First-principles data

rVV10 predicts that TiCr₂S₆ in C2/m, monoclinic has a cell volume V of 328.3 Å³ and a number of atoms in the cell of 18.
r2SCAN+U predicts that Cu₂O(SeO₃) in Cc, monoclinic has a volume of the unit cell (Z = 4) of 346.1 Å³.
DFT-r2SCAN gives NbReB₂ in Amm2, orthorhombic a conventional cell volume of 84.64 Å³ and a number of atoms in the cell of 8.
r2SCAN+D3(BJ) gives ordered Mg₀.₅Zn₀.₅S in I4̄2d, tetragonal a conventional cell volume (16 atoms) of 332.4 Å³.
DFT-PBE gives SmPt2O4 in I41/a a cell volume (Z = 4) of 357.6 Å³.
DFT-r2SCAN gives ThPuTe₂ in Fm3̄m, cubic a cell volume (Z = 4) of 453.4 Å³.
DFT-r2SCAN gives RbKPtF₆ in P312, trigonal a unit cell volume (Z = 1) of 182.3 Å³.
DFT-PBEsol predicts that Mg₄Zn₃CdS₈ in P1, triclinic has a unit cell volume of 344.3 Å³, a number of formula units Z of 1 and a volume per atom of 21.52 Å³.